We ran r2SCAN on IrBaF6 (space group R-3) and found that its magnetisation is 0.089 T.

We ran r2SCAN+U+rVV10 on NiAg2K3Cl8 (space group P-3m1) and found that its magnetisation is 0.032 T and its spin polarisation at Fermi level is 100 %.

We ran r2SCAN on Y5Zn2Al (space group I4/mcm) and found that its magnetisation is 0.050 T and its spin polarisation at Fermi level is -3 %.

When Rh3Mg2La3 (space group P6_3/mcm) is calculated with r2SCAN, the magnetisation is 0.040 T and the spin polarisation at Fermi level is -3 %.